crystal, space group, theory, result
A15 Mo3Ge, -, r²SCAN, unit-cell volume 120.2 Å³; number of atoms in the cell 8; volume per atom 15.02 Å³
monoclinic lithium trihydrogen selenite (Li(H2SeO3)(HSeO3)), Pc, HSEsol, unit-cell volume (24 atoms) 251.3 Å³